DFT results

With B3PW91, we obtain for the neutral Na self-interstitial (Na_i) in glaserite-type Rb1.5Na0.5RuO4 (28-atom host supercell) (remark: doubtful) a calculated widest band gap in the vicinity of the Fermi level of 1.145 eV. Calculations on ZnVO3F [P21/m] with r2SCAN yield an average on-site force constant of Zn of 128 N/m, an average on-site force constant of V of 618 N/m, an average on-site force constant of O of 252 N/m and an average on-site force constant of F of 107 N/m.